InZnZr2 (110) (space group Pmmm) (slab thickness = 5.0 Å) was studied in hybrid DFT (HSE06), where its workfunction equals 4.43 eV. Within DFT (r2SCAN), ordered Mg0.375Cd0.625S (space group R3m) is found to have an atomic volume of 24.4 Å3/atom. Within PET-MAD-S 1.6 (machine-learned potential), Ga2AsTe (space group R-3m) is found to have a formation energy from the elements of -0.15 eV/atom. VK3Cl7 (space group Cm) was studied in r2SCAN+U+rVV10, where its NN V–Cl separation equals 2.28 Å and its NN K–Cl separation equals 3.06 Å. Within DFT (r2SCAN), Y4NiTe (space group Pnma) is found to have a magnetic polarization J of 0.12 T and a spin polarization at the Fermi level of 7 %. MoMg3N4 (space group C2/m) was studied in r2SCAN shifted to the HSE06 gap, where its absorption threshold for vertical transitions at α = 1 μm⁻¹ equals 3.29 eV, its calculated onset energy in excess of the band gap Eg equals 0.58 eV, its absorption threshold for vertical transitions at α = 10 μm⁻¹ equals 3.58 eV, its α at 589 nm (direct transitions only) equals 0.00 per μm and its theoretical maximum power conversion efficiency of a 0.5 μm thick solar cell from direct absorption equals 1.9 %. AlSn5Co6 (space group Cmmm) (using the Co6Ga5Al cell parameters) was studied in DFT (r2SCAN), where its average nearest-neighbor distance equals 2.416 Å and its ⟨d⟩ from the Sn site to its 8 NNs equals 2.470 Å. ZrTiPd2Si2 (space group P-4m2) was studied in N12 (remark: doubtful), where its ε(0) equals 24.5. Ra3Ge2Si2Se (space group I4cm) was studied in r2SCAN+rVV10, where its calculated density equals 6.03 g/cc, its energy relative to competing phases equals -13 meV per atom and its E_coh equals 4.12 eV/atom. Within DFT (PBEsol), FeV2 (space group I4/mmm) is found to have a formation energy from the elements of -0.18 eV/atom. Pd13Te3 (space group Fd-3m) was studied in DFT (r2SCAN), where its g(EF) equals 0.54 per eV per atom. La2CuSi3 (space group Imm2) was studied in DFT (r2SCAN), where its magnetic moment per atom equals 0.06 μB per atom. Within DFT (r2SCAN), Y4PdAg3 (space group P4/mmm) is found to have an unscreened plasma frequency of 5.01 eV, a root-mean-square Fermi velocity of 5.93 ×10⁵ m/s, a product of resistivity and mean free path of 12.1 ×10⁻¹⁶ Ω m², a lowest plasma frequency ωp of 4.87 eV, a ħω_p (max) of 5.08 eV and a figure of merit ρλ along the optimal transport axis of 11.4 ×10⁻¹⁶ Ω m². Within perturbation theory (r2SCAN), Mg2GaPN4 (space group Pc) (temperature: 600, bands: hse06, carriers: electrons, doping: 19) is found to have an ε∞ (AMSET input) of 4.3. Within DFT (r2SCAN), YSc3(BO3)4 (space group P-1) is found to have a stiffness matrix element C24 of 39.9 GPa, a stiffness matrix element C25 of -4.7 GPa, a stiffness matrix element C26 of -4.7 GPa, a stiffness matrix element C34 of 29.3 GPa, a stiffness matrix element C35 of 7.8 GPa and a stiffness matrix element C36 of -2.4 GPa. Within MACE-MPA-0 (machine-learned potential), AlGaSc2N4 (space group I-4) is found to have a bulk modulus of 138 GPa. Within DFT (r2SCAN), AlGa2Pd8 (space group Immm) is found to have an unscreened plasma frequency of 4.73 eV, a root-mean-square Fermi velocity of 6.36 ×10⁵ m/s, a product of resistivity and mean free path of 15.0 ×10⁻¹⁶ Ω m², a lowest plasma frequency ωp of 4.25 eV, a ħω_p (max) of 5.08 eV and a figure of merit ρλ along the optimal transport axis of 13.7 ×10⁻¹⁶ Ω m². InZn2Ag3 (space group Pmmn) was studied in DFT (r2SCAN) (remark: metallic, and in good metals electrons carry most of the heat), where its Pugh ratio (K/G) equals 3.11, its P-wave velocity VP equals 3.69 km/s, its shear sound velocity equals 1.75 km/s, its average sound speed v_avg equals 1.97 km/s, its T_Debye equals 228 K and its glass limit of κ_lat equals 0.60 W/m·K. HfNbP3O12 (space group R3c) was studied in DFT (r2SCAN), where its stiffness matrix element C11 equals 217 GPa, its stiffness matrix element C12 equals 110 GPa, its stiffness matrix element C13 equals 85.9 GPa, its stiffness matrix element C33 equals 77.3 GPa, its stiffness matrix element C44 equals 57.1 GPa and its stiffness matrix element C14 equals -14.5 GPa. Within r2SCAN+rVV10, the CoAl(110)/HfC(001) (rock salt type) interface is found to have a work of separation of 2.69 J m⁻², a min(W_sep, 2γ_metal) of 2.69 J m⁻², a wetting angle θ of 90 ° and an equilibrium interfacial distance d0 of 2.15 Å. Within DFT (r2SCAN), Sr3Pd2Sn3 (space group Cmcm) is found to have an interband imaginary permittivity ε″ at 3 eV of 6.7 and an interband imaginary permittivity ε″ at 5 eV of 5.3. Within DFT (r2SCAN), PdNiV (space group Pmmm) is found to have an average QTAIM charge of V of 1.09 e, an average QTAIM charge of Ni of -0.37 e and an average QTAIM charge of Pd of -0.73 e. Within HISS, L10 FeNi (applied [001]–[100] shear of +1.2%) (remark: doubtful: it relaxed to a cell whose proportions differ from the given one's by over 8%) is found to have a calculated band gap of 0.00 eV. Within hybrid DFT (HSE06), Cu2BaLi2P2 (space group R-3m) is found to have a calculated band gap of 0.00 eV. Within DFT (PBEsol), BaSiS3 (space group C2/m) is found to have a Debye temperature from elastic constants of 235.5 K. RhPO4 (space group Imma) was studied in DFT (r2SCAN), where its highest polar LO phonon frequency equals 1259 1/cm. nickel metavanadate (NiV2O6) (space group C2/c) was studied in r2SCAN+U (remark: without scattering by spins), where its κph,a (300 K, r2SCAN+U BTE) equals 2.85 W/m·K, its lattice thermal conductivity along the b axis at 300 K (BTE, r2SCAN+U) equals 3.06 W/m·K, its κL along c at 300 K (r2SCAN+U, phonon BTE) equals 4.55 W/m·K, its r2SCAN+U Boltzmann-transport lattice thermal conductivity κl along the highest-κ direction at 300 K equals 4.56 W/m·K and its average κL at 300 K without isotope scattering (r2SCAN+U, phonon BTE) equals 3.38 W/m·K. Within vdW-DF-cx, boron nitride (BN) (space group P-6m2) (uniaxially strained by +1.5% along [0001]) is found to have a minimum optical phonon frequency ω_min at the Γ point (imaginary modes negative) of 65.65 1/cm. AlLiAs2O7 (space group C2) was studied in DFT (r2SCAN) (remark: signs depend on the cell's orientation), where its electronic term of the EO tensor element r61 equals -0.49 pm/V, its electronic term of the EO tensor element r63 equals 0.24 pm/V, its electronic term of the EO tensor element r32 equals -0.51 pm/V, its electronic term of the EO tensor element r41 equals 0.24 pm/V, its electronic term of the EO tensor element r12 equals -0.47 pm/V and its electronic term of the EO tensor element r43 equals -0.51 pm/V. Ni8WV (space group Pmmn) (superlattice with 2/2 periodicity) was studied in MACE-MPA-0 (machine-learned potential), where its atomic volume equals 11.6 Å3/atom. Electrons in Ba2SrTe3 (space group P-3m1) was studied in HSE06 + spin-orbit coupling, where its Seebeck coefficient at 600 K and a carrier concentration of 1e+18 cm⁻³ equals -573 μV K⁻¹, its Seebeck coefficient at 600 K and a carrier concentration of 1e+19 cm⁻³ equals -376 μV K⁻¹, its Seebeck coefficient at 600 K and a carrier concentration of 1e+20 cm⁻³ equals -188 μV K⁻¹ and its Seebeck coefficient at 600 K and a carrier concentration of 1e+21 cm⁻³ equals -53 μV K⁻¹. ZnNb4C2As (space group P-6m2) was studied in DFT (r2SCAN) (remark: metallic, and in good metals electrons carry most of the heat), where its Pugh ratio (K/G) equals 1.58, its P-wave velocity VP equals 6.59 km/s, its shear sound velocity equals 3.86 km/s, its average sound speed v_avg equals 4.28 km/s, its T_Debye equals 523 K and its glass limit of κ_lat equals 1.3 W/m·K.